First-principles data

compound  space group  functional  density of states at the Fermi energy [per eV per atom]
intermetallic IrZn₈  I4/mmm  r²SCAN  0.25
intermetallic Ca₂Mg₃Au₄  P2₁/c  r²SCAN  0.39
YZr2Zn3  P4/mmm  r²SCAN  0.58
intermetallic Ag₄GaAl₂  P3m1  r²SCAN  0.27